{"compound": "TlNiAsO₄", "space_group": "C2/c", "method": "r²SCAN", "maximum site-projected spin moment [μB]": 1.680}